First-principles data

- Ag$_{3}$GeO$_{4}$ [C2, monoclinic]: DFT (r2SCAN) unit-cell volume (Z = 2) 233.4 Å³
- wurtzite GeSi: r2SCAN+rVV10 unit-cell volume 84.56 Å³, number of atoms in the cell 4
- Li$_{8}$FeO$_{5}$F [P6$_{3}$, hexagonal]: PBE+U unit-cell volume (Z = 2) 295.2 Å³
- RuIr$_{4}$Ni [Amm2, orthorhombic]: SevenNet-l3i5 (machine-learned potential) unit-cell volume (Z = 2) 169.0 Å³
- MgHgZnTe$_{3}$ [C222$_{1}$, orthorhombic]: DFT-PBEsol unit-cell volume 764.5 Å³, number of formula units Z 4
- Li$_{2}$PdH$_{3}$ [I4/mmm, tetragonal]: DFT (r2SCAN) unit-cell volume (12 atoms) 97.68 Å³
- Al$_{2}$CO$_{5}$ [P-1, triclinic]: r2SCAN+rVV10 unit-cell volume (Z = 10) 848.0 Å³
- ZrSnSe$_{4}$ [P2/m, monoclinic]: rev-vdW-DF2 unit-cell volume 155.6 Å³, number of formula units Z 1, volume per atom 25.93 Å³
- zinc-blende InP [F-43m, cubic]: DFT-PBEsol unit-cell volume (Z = 4) 202.6 Å³
- MgCo3V4O12 [Im-3]: DFT (r2SCAN) unit-cell volume (40 atoms) 386.9 Å³
- UGeCl$_{6}$ [R-3, rhombohedral]: r2SCAN+U unit-cell volume (hexagonal axes, 24 atoms) 682.3 Å³
- NiMoB [P4/nbm]: DFT (r2SCAN) unit-cell volume 250.7 Å³, number of atoms in the cell 24, volume per atom 10.44 Å³
- La$_{5}$AsS$_{4}$ [I4/mmm, tetragonal]: r2SCAN+rVV10 unit-cell volume 522.0 Å³, number of atoms in the cell 20
- CuGeSbTe [R3m, rhombohedral]: DFT (LDA) unit-cell volume (hexagonal axes) 315.6 Å³, number of formula units Z 3, volume per atom 26.30 Å³
- WMoS3Se [P3m1]: GFN1-xTB (tight binding) (remark: doubtful: it relaxed to a cell whose proportions differ from the given one's by over 8%) unit-cell volume 106.4 Å³, number of formula units Z 1
- U2SiGeO8 [I-4]: DFT-PBEsol unit-cell volume 277.3 Å³, number of formula units Z 2
- AlB$_{4}$P$_{4}$Sb [Imm2, orthorhombic]: MACE-MPA-0 (machine-learned potential) unit-cell volume (Z = 2) 289.3 Å³
- Cd$_{6}$Be$_{2}$Se$_{5}$Te$_{3}$ [P3m1, trigonal]: hybrid DFT (HSE06) unit-cell volume 450.4 Å³, number of formula units Z 1
- SiO$_{2}$ [C222$_{1}$, orthorhombic]: r2SCAN+D3(BJ) unit-cell volume 344.6 Å³, number of formula units Z 8
- GaBN2 [P3m1]: DFT-PBEsol unit-cell volume (Z = 1) 34.21 Å³
- hexagonal WC: SevenNet-l3i5 (machine-learned potential) unit-cell volume (Z = 1) 21.19 Å³
- Li$_{16}$Ta$_{2}$N$_{8}$O [R-3, rhombohedral]: DFT-PBEsol unit-cell volume (hexagonal axes) 787.4 Å³, number of atoms in the cell 81, volume per atom 9.722 Å³
- SrScO [Cmcm, orthorhombic]: DFT (r2SCAN) unit-cell volume (36 atoms) 959.0 Å³
- Hf$_{6}$Nb$_{2}$WIn$_{3}$ [Cmmm, orthorhombic]: DFT (r2SCAN) unit-cell volume 493.7 Å³, number of formula units Z 2
- Bi$_{2}$Se$_{2}$S [Pnma, orthorhombic]: r2SCAN+rVV10 unit-cell volume 542.0 Å³, number of formula units Z 4
- Ni$_{6}$GaSi$_{2}$ [P-62m, hexagonal]: PW91 unit-cell volume (Z = 1) 102.8 Å³
- Hf$_{4}$ZrNbN$_{6}$ [P3m1, trigonal]: PET-OMat-S (machine-learned potential) unit-cell volume 139.6 Å³, number of formula units Z 1
- Cs$_{2}$SnGeCl$_{6}$ [P4/m, tetragonal]: MACE-MPA-0 (machine-learned potential) unit-cell volume (10 atoms) 332.0 Å³
- anhydrite (CaSO4) [Cmcm]: DFT (r2SCAN) unit-cell volume (24 atoms) 304.5 Å³, volume per atom 12.69 Å³
- YIr$_{3}$B$_{2}$ [P6/mmm, hexagonal]: DFT (r2SCAN) unit-cell volume 80.28 Å³, number of atoms in the cell 6, volume per atom 13.38 Å³
- FeIr$_{2}$Cd$_{3}$ [P4/mmm, tetragonal]: hybrid DFT (HSE06) (remark: not the ground state) unit-cell volume 100.0 Å³, number of formula units Z 1
- Cs2LiYI6 [Fm-3m]: DFT (r2SCAN) unit-cell volume 1730 Å³, number of atoms in the cell 40